Computed values

Formula, Symmetry, Method, Result
CuN4H12I4, C2/m, r²SCAN+rVV10, elastic tensor component C44 -0.3 GPa; elastic tensor component C55 4.9 GPa; elastic tensor component C66 9.1 GPa; elastic tensor component C15 -0.5 GPa; elastic tensor component C25 -2.6 GPa; elastic tensor component C35 5.5 GPa
CsCuSnF6, P312, HSE06, calculated bandgap energy 2.39 eV
La4Mn3Sb8, I-42m, HSE06, calculated bandgap energy 0.00 eV
K4P2Se6·4H2O, Cmce, r²SCAN, calculated E_g^dir 2.44 eV